Calculated properties

CdHg3S2Se2 [Cmm2, No. 35] (on the lattice of Hg3ZnS2Se2) was studied in HSE, where its reflectance (589 nm) equals 23.74 %, its n at 589 nm equals 2.836, its extinction coefficient at 589 nm equals 0.401, its n at 193 nm equals 2.351 and its extinction coefficient at 193 nm equals 1.649.